- zircon LuO4V: DFT (PBEsol) lowest optical phonon frequency at Γ (imaginary shown as negative) 89.90 cm-1, coefficient of linear expansion at 300 K averaged over the three principal axes 3.865 ppm/°C, mean Gruneisen parameter ⟨γ⟩ (300 K) 0.694, heat capacity Cp at 300 K 112.20 J/(mol K), entropy at 298.15 K 122.40 J/(mol K) [experimental value: linear thermal expansion coefficient 6.34 10⁻⁶/K (zircon, 298 to 1273 K, average over axes, high-temperature XRD)]
- KNaTe in P4/nmm, No. 129: DFT (PBEsol) lowest optical phonon frequency at Γ (imaginary shown as negative) 58.78 cm-1, coefficient of linear expansion at 300 K averaged over the three principal axes 31.61 ppm/°C, CTE perpendicular to c at 300 K 39.42 ppm/°C, mean Gruneisen parameter ⟨γ⟩ (300 K) 1.450, heat capacity Cp at 300 K 75.99 J/(mol K), entropy at 298.15 K 133.77 J/(mol K)